Simulation summary

formula  theory  remark  result  observed
orthorhombic LaYO₃(100)/tetragonal BaMoO₄(001) junction  r2SCAN+rVV10 with HSE06 band edges  -  valence offset (film less substrate) 1.43 eV; conduction offset (film less substrate) 2.26 eV  -
P4mm BaTiO3(110) on Pm-3m Ca3PN(110)  r2SCAN+rVV10 with HSE06 band edges  -  valence offset (film less substrate) -3.39 eV; conduction offset (film less substrate) -1.72 eV  -
tetragonal GeO₂(101)/rhombohedral Bi₂Te₃(0001) junction  r2SCAN+rVV10 with HSE06 band edges  -  valence offset (film less substrate) -3.07 eV  -
cubic Ca₃BiN(110)/trigonal SiO₂(011̄1) junction  r2SCAN+rVV10 with HSE06 band edges  -  valence offset (film less substrate) 5.44 eV; conduction offset (film less substrate) -1.72 eV  -
cubic AlSb(110)/chalcopyrite CuAlTe₂(110) junction  HSE06 hybrid DFT  -  valence offset (film less substrate) 0.35 eV  -
F-43m SiC(100) on Pnma Sr3GeO(010)  r2SCAN+rVV10 with HSE06 band edges  -  valence offset (film less substrate) -1.27 eV; conduction offset (film less substrate) 0.29 eV  -
I-42d CuPN2(100) on Fm-3m K2S(111)  r2SCAN+rVV10 with HSE06 band edges  -  valence offset (film less substrate) 0.60 eV; conduction offset (film less substrate) 0.53 eV  -
trigonal MgI₂(0001)/hexagonal WS₂(0001) junction  r2SCAN+rVV10 with HSE06 band edges  -  valence offset (film less substrate) -1.31 eV; conduction offset (film less substrate) 1.32 eV  -
P63mc CdSe(11-20) on Fm-3m Rb2TeCl6(100), fit 2  r2SCAN+rVV10 with HSE06 band edges  -  valence offset (film less substrate) 1.02 eV; conduction offset (film less substrate) -0.602 eV  -
Fm-3m NaF(100) on Fm-3m LiI(100)  r2SCAN+rVV10 with HSE06 band edges  -  valence offset (film less substrate) -3.85 eV; conduction offset (film less substrate) 0.0227 eV  -
Fm-3m Mg2Sn(111) on Pm-3m KMgF3(100)  r2SCAN+rVV10 with HSE06 band edges  -  valence offset (film less substrate) 7.67 eV; conduction offset (film less substrate) -2.09 eV  -
R-3m AgScO2(01-12) on I4/mmm Rb2CaH4(001)  r2SCAN+rVV10 with HSE06 band edges  -  valence offset (film less substrate) -0.08 eV; conduction offset (film less substrate) -0.99 eV  -
tetragonal BaS₃(100)/monoclinic SrSiO₃(101̄) junction, fit 2  r2SCAN+rVV10 with HSE06 band edges  -  valence offset (film less substrate) 2.45 eV; conduction offset (film less substrate) -1.56 eV  -
hexagonal K₃As(101̄0)/cubic InP(110) junction  r2SCAN+rVV10 with HSE06 band edges  -  valence offset (film less substrate) 0.776 eV; conduction offset (film less substrate) 0.123 eV  -
orthorhombic PbBi₂S₄(001)/cubic Ge(100) junction  r2SCAN+rVV10 with HSE06 band edges  -  valence offset (film less substrate) -1.58 eV; conduction offset (film less substrate) -0.965 eV  -
tetragonal InGaSb₂(100) [zincblende (110)]/tetragonal HgCdTe₂(001) [zincblende (100)] junction  r2SCAN+rVV10 with HSE06 band edges  -  valence offset (film less substrate) 0.63 eV; conduction offset (film less substrate) 0.31 eV  -
monoclinic LaTaO₄(100)/cubic ZrOS(110) junction  r2SCAN+rVV10 with HSE06 band edges  -  valence offset (film less substrate) -2.06 eV; conduction offset (film less substrate) -0.54 eV  -
tetragonal CdZnTe₂(112) [zincblende (110)]/tetragonal CdSnAs₂(110) junction, fit 2  r2SCAN+rVV10 with HSE06 band edges  not checked against measurements  valence offset (film less substrate) -0.19 eV; conduction offset (film less substrate) 1.14 eV  -
rhombohedral MoS₂(0001)/cubic GaP(110) junction  r2SCAN+rVV10 with HSE06 band edges  -  valence offset (film less substrate) 0.203 eV; conduction offset (film less substrate) -0.599 eV  -
Pmn21 Cu2MgSiSe4(010) on Pmn21 Cu3PSe4(010)  r2SCAN+rVV10 with HSE06 band edges  -  valence offset (film less substrate) -0.435 eV; conduction offset (film less substrate) 0.610 eV  -
F-43m GaSb(110) on F-43m InAs(110)  HSE06 hybrid DFT  -  valence offset (film less substrate) 0.61 eV  the interface of GaSb with InAs: valence band offset 0.51 eV (GaSb's edge is the higher, (100) face, derived from measured 0.150 eV band overlap, superlattice optical absorption)
Pbam Bi2Al4O9(100) on P63/mmc MoSe2(0001)  r2SCAN+rVV10 with HSE06 band edges  -  valence offset (film less substrate) -0.376 eV; conduction offset (film less substrate) 2.08 eV  -
orthorhombic LaGaO₃(100)/cubic AlAs(110) junction  r2SCAN+rVV10 with HSE06 band edges  -  valence offset (film less substrate) -3.86 eV; conduction offset (film less substrate) -0.33 eV  -
orthorhombic K₂S₃(110)/hexagonal MnTe(0001) junction  r2SCAN+rVV10 with HSE06 band edges  -  valence offset (film less substrate) -1.19 eV; conduction offset (film less substrate) 0.12 eV  -
cubic CuCl(110)/tetragonal Si₃Ge(112) [diamond structure (110)] junction  r2SCAN+rVV10 with dielectric-dependent hybrid r2SCAN band edges  this method missed its lab check  valence offset (film less substrate) -1.51 eV; conduction offset (film less substrate) 0.73 eV  -
Pnma GeSe(100) on Cmcm BaCu4S3(011)  r2SCAN+rVV10 with HSE06 band edges  -  valence offset (film less substrate) 0.06 eV; conduction offset (film less substrate) 0.53 eV  -
HfO₂(010) [Pbca]/cubic BaSe(100) junction  r2SCAN+rVV10 with HSE06 band edges  -  valence offset (film less substrate) -2.48 eV; conduction offset (film less substrate) 0.863 eV  -
tetragonal InGaP₂(112) [zincblende (110)]/tetragonal CuGaSe₂(110) junction, fit 2  r2SCAN+rVV10 with dielectric-dependent hybrid r2SCAN band edges  not checked against measurements  valence offset (film less substrate) -0.18 eV; conduction offset (film less substrate) 0.40 eV  -
cubic GaSb(110)/chalcopyrite CuAlTe₂(110) junction  r2SCAN+rVV10  -  valence offset (film less substrate) 0.41 eV  -
rhombohedral B₆P(011̄2)/cubic AlP(110) junction  r2SCAN+rVV10 with HSE06 band edges  -  valence offset (film less substrate) -0.20 eV; conduction offset (film less substrate) 0.74 eV  -
P4/nmm LaOCl(001) on F-43m ZnS(110)  r2SCAN+rVV10 with HSE06 band edges  -  valence offset (film less substrate) -1.32 eV; conduction offset (film less substrate) 0.878 eV  -
rhombohedral BaTiO₃(112̄0)/rhombohedral SmSI(0001) junction  r2SCAN+rVV10 with HSE06 band edges  4f levels left out  valence offset (film less substrate) -0.34 eV; conduction offset (film less substrate) 0.15 eV  -